We ran r2SCAN meta-GGA on PtCu5Au2 intermetallic (space group I4/mmm) and found that its Pt 5d PDOS per atom integrated over occupied states is 9.3, its occupied Pt 5d band center relative to the Fermi level is -3.25 eV, its Cu 3d PDOS per atom integrated over occupied states is 9.8, its occupied Cu 3d band center relative to the Fermi level is -2.61 eV, its Au 5d PDOS per atom integrated over occupied states is 9.7 and its occupied Au 5d band center relative to the Fermi level is -5.00 eV.

We ran r2SCAN meta-GGA on Hf3CuZn2 (space group P4/mmm) and found that its electric field gradient Vzz at Cu is -0.80 ×10²¹ V/m², its η of the EFG at Cu is 0.00, its Cu quadrupolar coupling magnitude is 4.23 MHz, its highest Cu NQR frequency is 2.11 MHz, its electric field gradient Vzz at Zn is -0.14 ×10²¹ V/m² and its η of the EFG at Zn is 0.00.